Q: What does r2SCAN meta-GGA give for BPd3 in Pnma?
A: The plasma energy is 4.5 eV, the root mean square Fermi speed is 0.53 ×10⁶ m/s, the coupling weighted logarithmic mean phonon energy is 17 meV, the coupling weighted root mean square phonon energy is 27 meV, the lambda times mean square phonon energy is 200 meV² and the phonon energy below which half of lambda lies is 15 meV.